Computed values

Formula  Symmetry  Functional  Volume [Å³/atom]
ordered Sc0.5Ga0.5N  #156  DFT (PBEsol)  12.8
Zn2SeCl2  #115  r2SCAN+rVV10  23.1